At the HSE level, zinc-blende beryllium monosulfide shows a calculated least direct gap of 6.79 eV. At the r²SCAN level, SrYAgS3 (Pnma) shows a field gradient Vzz (Ag) of 3.26 ×10²¹ V/m², a field gradient's asymmetry (Ag) of 0.45, a field gradient Vzz (Sr) of 3.66 ×10²¹ V/m², a field gradient's asymmetry (Sr) of 0.26, a quadrupole coupling size (Sr) of 27.0 MHz and a highest NQR line (Sr) of 4.48 MHz. At the PET-OMat-S (machine-learned potential) level, delta′-Ti2N (I41/amd) (-1% biaxial strain in the (001) plane) (remark: without LO-TO splitting) shows a highest zone-center phonon frequency of 643 cm⁻¹. According to HSE, Ca3STe2 (P-3m1) has an elastic Debye temperature of 293.8 K. At the r²SCAN+U+rVV10 level, KAgFe2Br8 (P-3) shows a mean spins with what they induce (Fe) of 5 μB. At the SG4 level, ScZr2ZnN (P4/mmm) shows an elastic constant C33 of 260.1 GPa, an elastic constant C44 of 86.16 GPa, a Poisson's ratio (Hill average) of 0.228, a longitudinal speed of sound in a polycrystal of 6.616 km/s, a transverse speed of sound in a polycrystal of 3.926 km/s and an elastic Debye temperature of 505.3 K. According to N12, TiRuTe (F-43m) has a volume of 18.3 Å³ per atom. At the r²SCAN level, a neutral Y vacancy (VY) in YB4 (yttrium tetraboride) (P4/mbm) (Y-rich growth conditions) shows a unrelaxed formation energy of 4.83 eV.